DFT (PBEsol) predicts that orthorhombic AgSbS [Pmn21] has a unit cell volume (Z = 2) of 134.7 Å³ and a volume per atom of 22.45 Å³. DFT (r2SCAN) gives CaCoOS [P63mc] a unit cell volume of 133.0 Å³ and a number of formula units Z of 2. r2SCAN+D3(BJ) predicts that monoclinic Hf2TaTe6 [C2/m] has a cell volume of 540.7 Å³, a number of formula units Z of 2 and a volume per atom of 30.04 Å³. hybrid DFT (HSE06) gives rhombohedral MgZn6S6Se [R3m] a conventional cell volume (hexagonal axes) of 872.5 Å³, a number of formula units Z of 3 and a volume per atom of 20.77 Å³. DFT (PBEsol) predicts that orthorhombic Sn6C5Ge [Pmm2] has a cell volume (Z = 1) of 210.2 Å³. DFT (r2SCAN) predicts that tetragonal Hf3H2S2 [I-4m2] has a unit-cell volume (14 atoms) of 197.1 Å³. HISS+SOC predicts that trigonal InGa2Al3N6 [P3m1] has a volume of the conventional unit cell of 135.8 Å³, a number of formula units Z of 1 and a volume per atom of 11.32 Å³. TM gives zinc-blende GaSb [F-43m] a unit cell volume of 229.3 Å³, a number of atoms in the cell of 8 and a volume per atom of 28.66 Å³. HISS predicts that trigonal La2Au6Si [P-3m1] has a unit cell volume of 192.2 Å³ and a number of atoms in the cell of 9. DFT (r2SCAN) gives HfPtSi2 [Cmcm] a unit cell volume (16 atoms) of 258.2 Å³. SevenNet-0 (machine-learned potential) gives tetragonal Ni5Al4Si [P4/mmm] a volume of the unit cell (10 atoms) of 119.2 Å³. Stillinger-Weber (force field) gives rhombohedral ZnHgSeTe [R3m] a volume of the conventional unit cell (hexagonal axes) of 332.3 Å³, a number of formula units Z of 3 and a volume per atom of 27.70 Å³. DFT (r2SCAN) gives tetragonal Ti2FeNiPd2Al2 [P-4m2] a cell volume of 110.7 Å³ and a number of atoms in the cell of 8. DFT (PBEsol) predicts that tetragonal Co5PtNi2 [I4/mmm] has a volume of the unit cell (16 atoms) of 177.3 Å³. hybrid DFT (HSE06) gives orthorhombic Fe2PdPtNi4B4 [Amm2] a volume of the conventional unit cell (24 atoms) of 235.8 Å³ and a volume per atom of 9.826 Å³. DFT (PBEsol) gives tetragonal MgGa3 [I4/mmm] a unit cell volume (8 atoms) of 142.6 Å³.